First-principles data

formula & space group & theory & theoretical energy band gap [eV] \\
\hline
BaMgMoO5 & C2/m & DFT-r2SCAN & 2.31 \\
CaNa6O4 & P63mc & DFT-HSE06 & 3.61 \\